Calculations on AuAgF6 (R-3) with DFT (r2SCAN) (remark: without LO-TO splitting) yield a top zone-centre optical mode of 582 cm-1.
Calculations on 1T-MnSe2 (+1.5% biaxial strain parallel to (0001)) with rVV10 (remark: without LO-TO splitting) yield a top zone-centre optical mode of 263 cm-1.
Calculations on TiMo7 (P4/mmm) with PET-OMat-S (machine-learned potential) (remark: without LO-TO splitting) yield a top zone-centre optical mode of 285 cm-1.
With HSEsol, we obtain for Cu2AlBSe4 (I-4) (uniaxial strain ∥ [001]: -3%) (remark: without LO-TO splitting) a top zone-centre optical mode of 590 cm-1.
With DFT (r2SCAN), we obtain for Ti6O (P-31m) (uniaxial strain ∥ [11-20]: +1%) (remark: without LO-TO splitting) a top zone-centre optical mode of 502 cm-1.
With DFT (r2SCAN), we obtain for Li3TaSe2Te2 (Cmm2) (uniaxial strain ∥ [010]: -0.75%) (remark: without LO-TO splitting) a top zone-centre optical mode of 383 cm-1.
Calculations on Cd5Cu (Pmmm) with hybrid DFT (HSE06) (remark: without LO-TO splitting) yield a top zone-centre optical mode of 141 cm-1.
With DFT (r2SCAN), we obtain for Mn2OSe (I-42d) (on the lattice of Cd2OSe) (remark: without LO-TO splitting) a top zone-centre optical mode of 335 cm-1.